Computed values

When ZnMg2Ba3 (P4/mmm, tetragonal) is calculated with MACE-MPA-0 (machine-learned potential), the cell volume is 231.2 Å³, the number of formula units Z is 1 and the volume per atom is 38.54 Å³.

We ran PET-OMAD-S (machine-learned potential) on kyanite (Al2SiO5) and found that its cell volume is 296.0 Å³ and its number of formula units Z is 4.

When Au3YCa2 (Cmmm, orthorhombic) is calculated with DFT (r2SCAN), the cell volume is 279.4 Å³ and the number of atoms in the cell is 12.

When HoTb2Co4Si4 (Immm) is calculated with DFT (PBE), the cell volume is 347.6 Å³ and the number of formula units Z is 2.

We ran PET-MAD-S 1.6 (machine-learned potential) on ThGe2 (I4_1/amd, tetragonal) and found that its cell volume is 269.9 Å³, its number of atoms in the cell is 12 and its volume per atom is 22.49 Å³.

When In5N3As2 (C2, monoclinic) is calculated with DFT (r2SCAN), the cell volume (20 atoms) is 396.3 Å³.

We ran r2SCAN+rVV10 on MgGe3Te4 (R3m, rhombohedral) and found that its cell volume (hexagonal axes) is 641.0 Å³ and its number of atoms in the cell is 24.

When GaHg2AgTe4 (I-42m, tetragonal) is calculated with DFT-LDA, the cell volume (Z = 2) is 491.3 Å³ and the volume per atom is 30.70 Å³.